Within hybrid DFT (HSE06), Cm2Zr3O9 in P1 is found to have a calculated band gap of 4.3 eV.
Within mBJ, lithium fluoride in Fm-3m (+2% (111) biaxial strain, out-of-plane dimension fixed) is found to have a calculated band gap of 12.3 eV. In the lab, unstrained LiF (Fm-3m) shows a band gap of 13.6 eV (direct).
Al5Co in P2/m was studied in DFT-PBE, where its calculated band gap equals 0.0 eV.
Within r²SCAN+U, TiSiO4 in P3121 is found to have a calculated band gap of 4.9 eV.